β-Ga2O3 (C2/m), Si on O's site, site 4i at 0.5 0 0.76 by r2SCAN with HSE06 band edges (remark: further charges may be stable) -> transition level ε(0/2+) measured from the VBM 3.29 eV, transition level ε(0/2+) measured down from the CBM 0.89 eV
Na₂PdO₃ (C2/m, no. 12), temperature: 600 K by r2SCAN -> grain-interior phonon thermal conductivity parallel to a at 100 nm grain size 5.4 W/(m K), lattice thermal conductivity along the b axis within a single 100 nm grain 4.9 W/(m K), intragrain lattice thermal conductivity along c for a grain size of 100 nm 2.8 W/(m K)
Sb2Te3 (P-3m1), temperature: 300, bands: hse06, carriers: holes, doping: 19 by strained cells' stresses (r2SCAN+rVV10) -> P-wave modulus (AMSET input) 51 GPa
Zr3GeO8 (I-42m) by r2SCAN+SOC -> valence-band spin splitting 0.00 meV, spin-orbit-induced spin splitting in the conduction band 0.00 meV
Rh(Se₂O₅)(SeO₄) (Cc, no. 9) by HSE06 -> maximum magnitude of the atomic-sphere moment μ(Rh) 0.54 Bohr magnetons, maximum magnitude of the atomic-sphere moment μ(O) 0.11 Bohr magnetons
LaAg₆Cd₅ (I4₁/a, no. 88) by r2SCAN -> formation energy per atom -0.15 eV per atom
amorphous Ge12Sb11Te72Se5 by r2SCAN+rVV10 (remark: a learned potential made the glass) -> mass density (ρ) 5.615 g/cm3, Young's modulus of elasticity 20.793 GPa, mean coordination number (MCN) 2.518, average nearest-neighbor bond length 2.771 Å, formation energy 0.047 eV per atom
Mg₂NiBr₆ (C2/m, no. 12) by r2SCAN+U+rVV10 shifted to the HSE06 gap -> refractive index at 589 nm in a direction 27° from the a axis 1.91, principal refractive index at 589 nm (axis inclined 43° to c) 1.95, refractive index n_b at 589 nm 1.96